K2SrCdSb2 (space group P-4m2) / DD-PBE0 / calculated smallest direct gap: 1.238 eV